Computed values

| Compound | Symmetry | System | Functional | Median speed of heat-carrying phonons along the highest-κ direction [km s⁻¹] | Median τ of heat-carrying phonons along the κ_max direction [ps] |
|---|---|---|---|---|---|
| B19 MoRh | Pmma | at 600 K | r2SCAN | 1.9 | 6.0 |
| scandium(III) selenide | #11 | at 300 K | r2SCAN+rVV10 | 1.7 | 10 |